Compound; Space group; Method; Result
copper indium iridium oxide Cu2InIrO6; C2/c; r²SCAN; "hull distance 117 meV atom⁻¹; atomisation energy per atom 4.39 eV/atom; DOS at the Fermi level 0.18 per eV per atom; bare electronic specific heat coefficient γ 4.3 mJ/(mol K²); crystal density 7.51 g cm⁻³; formation energy E_f calculated with spin–orbit coupling (SOC) -0.965 eV/atom"
calcium tin titanium oxide CaSnTi2O6; Amm2; GGA-PBEsol; "frequency of the lowest Γ-point optical mode (negative values denote imaginary frequencies) 98.45 cm^-1; orientationally averaged electronic relative permittivity εr,∞ 5.737; average linear CTE at 300 K 7.131 10⁻⁶/K; Grüneisen parameter at 300 K 0.612; heat capacity Cp at 300 K 196.9 J/(mol K); entropy S at T = 298.15 K 204.6 J/(mol K)"